Computed values

According to r²SCAN, La₅Sn₂Si (No. 55) has a plasma frequency of 1.46 eV, a square root of the mean-square Fermi velocity of 2.26 ×10⁵ m/s, a λ × ρ0 of 57.2 ×10⁻¹⁶ Ω m², a min. plasma freq. of 1.00 eV, an ωp,max of 1.71 eV and a ρ0λ along the best axis of 43.2 ×10⁻¹⁶ Ω m².

At the rVV10 level, Ni₄B₄ClF₁₉ (No. 5) (remark: not the ground state; doubtful) shows a calculated largest spacing between adjacent energy levels near the Fermi level of 2.187 eV.

According to CCSD(T) embedded in RPA+, interstitial Al (Alᵢ) diffusion in zinc-blende BN (triply positive) (remark: this method missed its lab check) has a migration energy barrier for 3D percolation of 2.70 eV.

At the HSE06 level, YHf₂NbO₈ (No. 119) shows a mass per unit volume of 6.888 g cm⁻³, a mean NN distance of 1.963 Å, an a of 6.835 Å, a lattice parameter c of 6.882 Å and a mean Y-site bond distance (CN = 4) of 2.094 Å.

At the r2SCAN+rVV10 level, AlSiBON glass (32.1 at.% Al, 8.2 at.% Si, 3 at.% B, 31.7 at.% O and 24.9 at.% N) (remark: a learned potential made the glass) shows a mass density ρm of 3.000 g cm⁻³, an E-modulus of 176.372 GPa, a cation coordination number (mean) of 4.118, an average bond length of 1.795 Å and a ΔE_form of -2.239 eV atom⁻¹.

At the r²SCAN level, VO₂F (No. 1) shows a hole effective mass mh* at 9° to the [110] axis of 3.8 m_e and a hole effective mass mh* at 9° to the [11̄0] axis of 10 m_e.

At the HSE06 level, Sr₂Co₂In (No. 71) (FM spin arrangement) shows a calculated bandgap of 0.0 eV.

According to r²SCAN, Y2AgIn2 (Pmc21) has a mass per unit volume of 6.76 g cm⁻³, an E_compound − E_competing phases of 47 meV/atom, an atomization energy per atom of 3.69 eV atom⁻¹ and an electronic density of states at the Fermi level N(EF) of 0.55 per eV per atom.

According to r²SCAN, CrCo (Cm) has a plasma frequency of 3.22 eV, a square root of the mean-square Fermi velocity of 2.03 ×10⁵ m/s, a λ × ρ0 of 10.5 ×10⁻¹⁶ Ω m², a min. plasma freq. of 2.71 eV, an ωp,max of 3.56 eV and a ρ0λ along the best axis of 8.36 ×10⁻¹⁶ Ω m².

At the TASK level, dolomite-type BaTi(BO₃)₂ shows a calculated bandgap of 3.3 eV.

According to r²SCAN, the (100) facet of B2 LaIn (top layer In, then La) has a workfunction of 4.1 eV.

At the SevenNet-0 (machine-learned potential) level, SrCdS₂O₈ (No. 148) shows a min. optical phonon freq. at Γ (imag. as negative) of 55.06 1/cm.